Simulation summary

Task: estimate the GFN1-xTB (tight binding) result for orthorhombic ordered Ga<sub>0.4</sub>Al<sub>0.6</sub>P<sub>0.4</sub>As<sub>0.6</sub> (Imm2, No. 44).
Answer: unit cell volume 443.5 Å³, number of atoms in the cell 20 and volume per atom 22.17 Å³